DFT results

| compound | space group | case | functional | remark | result |
|---|---|---|---|---|---|
| BaGeTeO₆ | P312, No. 149 | fluorine-for-oxygen substitution | r2SCAN with HSE06 band edges | further charges may be stable | ε(+1/-1) − E_v 3.76 eV; E_c − ε(+1/-1) 1.26 eV |
| Cu₂MgGeTe₄ | I-42m, No. 121 | copper vacancy | r2SCAN+rVV10 with HSE06 band edges | - | ε(0/-1) − E_v 0.05 eV; E_c − ε(0/-1) 0.83 eV |